- cubic Sr₄Br₇Cl (P4̄3m): PBEsol conventional cell volume (12 atoms) 382.2 Å³, volume per atom 31.85 Å³
- CuPt-ordered InGaAs2 (R3m): SCAN unit cell volume (hexagonal axes) 305.4 Å³, number of formula units Z 3
- GaSb: WC cell volume (8 atoms) 233.5 Å³, volume per atom 29.19 Å³
- rhombohedral LaScSbTe (R3m): r2SCAN cell volume V (hexagonal axes, Z = 3) 359.4 Å³
- trigonal LiMg₂SbP (P3m1): rev-vdW-DF2 conventional cell volume (Z = 1) 113.3 Å³, volume per atom 22.66 Å³
- CsAu3O2 (P-3m1): PBE cell volume 173.5 Å³, number of formula units Z 1, volume per atom 28.92 Å³
- rhombohedral LaNdN₂ (R3̄m): r2SCAN volume of the unit cell (hexagonal axes, 12 atoms) 214.7 Å³
- YScIn4N6 (C2/m): PET-MAD-S 1.6 (machine-learned potential) unit cell volume 304.4 Å³, number of atoms in the cell 24